First-principles data

formula  symmetry  system  functional  remark  result
LaV2Ag  Pmma  -  r2SCAN  -  energy of formation -0.08 eV/atom
Ti2Au8Al  Immm  -  r2SCAN  -  wavelength (dip in reflectance) 570 nm; reflectance (dip in reflectance) 50 %
Sr3N2  R-3c  -  PBEsol  -  elastic constant C33 88.49 GPa; elastic constant C44 25.28 GPa; Poisson's ratio (Hill average) 0.303; longitudinal speed of sound in a polycrystal 4.627 km/s; transverse speed of sound in a polycrystal 2.458 km/s; elastic Debye temperature 291.4 K
NbCrMnGa  F-43m  -  r2SCAN  -  shear modulus 100 GPa; Young's modulus 253 GPa; Poisson ratio 0.26; density 8.11 g/cm³; hydrostatic bulk modulus 176 GPa; universal anisotropy index 0.26
Hf4SiC2As  P-6m2  in the Ti4SiC2As lattice  r2SCAN  -  phonon-limited resistivity at 300 K 21.0 μΩ cm
Pr4Ga2O9  P21/c  vacancy on the O sublattice, site multiplicity 4, Wyckoff letter e, coordinates 0.42 0.0 0.11  HSE06  further charges may be stable; 4f levels left out  transition level above valence band (+2/+1) 3.58 eV; transition level below conduction band (+2/+1) 1.57 eV; transition level above valence band (+1/0) 4.49 eV; transition level below conduction band (+1/0) 0.66 eV
Sc2ZrGa6  P6/mmm  -  r2SCAN  -  interband ε2 (0.5 eV) 32; interband ε2 (0.75 eV) 36; interband ε2 (1 eV) 30; interband ε2 (1.25 eV) 25; interband ε2 (1.5 eV) 23; interband ε2 (2 eV) 20
MgSn2Se2Te  Fmm2  -  OFR2  -  hole mass (harmonic mean over directions) 0.185 m_e
raspite-type PbWO4  -  -  r2SCAN  -  nearest neighbours (W–O) 1.77 Å; nearest neighbours (Pb–O) 2.34 Å
YMn2C2  Fddd  -  r2SCAN  -  elastic constant (C44) 57.4 GPa; elastic constant (C55) 73.8 GPa; elastic constant (C66) 70.4 GPa
SrLiO2  P4/mmm  -  PBEsol  -  volume 13.0 Å³/atom
tungstenite (WS2)  P63/mmc  W on the S site, growth conditions giving the lowest defect formation energy  r2SCAN+rVV10 with HSE06 band edges  -  formation energy with Fermi level in mid gap 4.98 eV
TaNb4Mn5 (1 0 1)  P4/mmm  slab thickness = 5.9 Å  PBEsol  -  surface energy 3.44 J/m2
Ti2TaAuC  P4/mmm  -  r2SCAN  -  field gradient Vzz (Ti) -11.1 ×10²¹ V/m²; field gradient's asymmetry (Ti) 0.22; quadrupole coupling size (Ti) 66.6 MHz; highest NQR line (Ti) 14.2 MHz; field gradient Vzz (Ta) -53.5 ×10²¹ V/m²; field gradient's asymmetry (Ta) 0.00
YFeCo  Imma  -  r2SCAN  -  energy of formation -0.07 eV/atom
cubic perovskite BaMoO3 (2 1 0)  Pm-3m  -  r2SCAN  -  surface energy 1.47 J/m2
Y3GeSe2  P-3m1  -  r2SCAN  -  electrons per atom (filled shells, Y 4d) 2.0; electrons per atom (filled shells, Ge 4s) 1.3; band centre from the Fermi level (filled shells, Ge 4s) -8.22 eV; electrons per atom (filled shells, Ge 4p) 3.3; band centre from the Fermi level (filled shells, Ge 4p) -1.80 eV; electrons per atom (filled shells, Se 4p) 4.7
CaAl2O(BO3)2  R-3c  absolute temperature 600 K  r2SCAN  -  lattice thermal conductivity 2.3 W/(m K); isotopically pure lattice thermal conductivity 2.3 W/(m K); lattice thermal conductivity in 100 nm grains 2.1 W/(m K); lattice thermal diffusivity 0.85 mm²/s; isochoric heat capacity 2.65 MJ/(m³ K); heat capacity weighted anharmonic linewidth percent of frequency 5.4
MnPd11  Immm  -1.6% (001) biaxial strain  PBEsol  not the ground state  net moment 0.40 μB/atom
glassy Al27.6Sc12.4O60  -  -  r2SCAN  a learned potential made the glass  static dielectric constant 11.049
Na2CuSiS2Se2  Fmm2  -  PBEsol  -  lowest optical phonon at the zone centre (negative if imaginary) 71.59 cm⁻¹
Ti4ZnGa11  P4mm  -  r2SCAN  -  reflectance (450 nm) 55 %; reflectance (550 nm) 57 %; reflectance (633 nm) 56 %; reflectance (650 nm) 55 %
Cu8ZnBe3O16  P-4m2  -  r2SCAN  -  volume 9.1 Å³/atom
LaIrAl  Pnma  neutral vacancy on the Al sublattice, 24-atom host supercell  r2SCAN  -  largest shift of a host atom 0.291 Å